F7Na3Pt (space group Cm, no. 8)
functional: r²SCAN
electron DOS mass mde: 5.2 m_e
conduction-band effective DOS at 300 K: 3e+20 cm⁻³
energy separation between the two lowest conduction bands: 0.16 eV
hole DOS mass mdh: 23 m_e
valence-band effective DOS at 300 K: 2.9e+21 cm⁻³
energy separation between the two highest valence bands: 0.27 eV

BZO (space group I4/mcm, no. 140)
functional: r2SCAN + SOC
valence-band spin splitting: 0.00 meV
valence-band spin-splitting strength αv: 0.00 eV Å
split-off gap in the conduction band: 0.083 eV
spin splitting of the conduction band: 0.00 meV
conduction-band spin-splitting coefficient α: 0.00 eV Å

CaS4Sn2 (space group Pnma, no. 62)
functional: r2SCAN+rVV10
calculated VBM–CBM gap: 1.5 eV

HgI2/In2Se3-tet vdW heterojunction
functional: r2SCAN+rVV10 with HSE06 band edges
remark: this method failed a lab check: barrier for holes
VBM of In2Se3-tet relative to HgI2: 0.952 eV

AlNiPtRh (space group I-4m2, no. 119)
functional: r²SCAN
net magnetic moment μ: 0.4 μB/atom

K3O8V3 (space group P-3m1, no. 164)
functional: r2SCAN+U
rate of change of the top mode's frequency with pressure: 5.3 cm-1/GPa
mode Grüneisen parameter of the highest-frequency phonon: 0.32
minimum of −∂ln ωi/∂ln V over modes with ωi ≥ 50 cm-1: 0.06
K0: 58 GPa

ordered YSe0.25S0.75 (space group Pm-3m, no. 221)
functional: r²SCAN
closest Y–S contact distance: 2.79 Å
closest Y–Se contact distance: 2.79 Å

Cl6Na2RbSb (space group R3, no. 146)
functional: r2SCAN+rVV10
ΔE_hull: 42 meV per atom
atomisation energy per atom: 3.12 eV/atom
ρ: 2.74 g cm⁻³
energy of formation including the spin-orbit interaction: -1.735 eV/atom